DFT results

According to r2SCAN, InAl3N2As2 (Cmm2) (remark: doubtful: it relaxed to a cell whose proportions differ from the given one's by over 8%) has a cell volume V of 269.8 Å³ and a number of formula units Z of 2.

According to PBEsol, cubic BaMoO3 has a cell volume V (Z = 1) of 64.45 Å³.

At the rev-vdW-DF2 level, Mn2InAl (P4/mmm) shows a cell volume V of 58.67 Å³, a number of formula units Z of 1 and a volume per atom of 14.67 Å³.

According to SevenNet-l3i5 (machine-learned potential), Zr3Pd4Si2 (P-62m) (remark: doubtful: it relaxed to a cell whose proportions differ from the given one's by over 8%) has a cell volume V (Z = 1) of 157.6 Å³.

At the MACE-MPA-0 (machine-learned potential) level, Mg2NbCu3 (P4/mmm) shows a cell volume V (Z = 1) of 91.73 Å³.

At the r2SCAN level, BaIn2P2 (P6_3/mmc) shows a cell volume V of 281.2 Å³ and a number of atoms in the cell of 10.

According to r2SCAN+U, Ba3V2O7 (I4/mmm) has a cell volume V (24 atoms) of 337.0 Å³.

At the r2SCAN level, ZrAl (R-3m) shows a cell volume V (hexagonal axes, Z = 30) of 1146 Å³.

According to r2SCAN, PbSb4Te4 (P-3m1) has a cell volume V (Z = 1) of 301.9 Å³ and a volume per atom of 33.54 Å³.

According to r2SCAN, BaSn5 (P6/mmm) has a cell volume V (Z = 1) of 182.3 Å³.

According to r2SCAN+D3(BJ), LiC2S2 (C2/m) has a cell volume V (Z = 4) of 359.0 Å³.

At the PBEsol level, Ca2SiSe4 (Cmmm) shows a cell volume V of 371.9 Å³ and a number of atoms in the cell of 14.

At the r2SCAN level, Y5GaS4 (I4/m) shows a cell volume V (20 atoms) of 443.0 Å³.

According to r2SCAN+rVV10, TiNb2Cd (P4mm) has a cell volume V of 72.56 Å³, a number of formula units Z of 1 and a volume per atom of 18.14 Å³.

At the PBE level, TaWCo6 (P-6m2) shows a cell volume V (8 atoms) of 93.92 Å³.

At the PET-MAD-S 1.6 (machine-learned potential) level, Na2CuP (Cmcm) shows a cell volume V of 308.8 Å³ and a number of atoms in the cell of 16.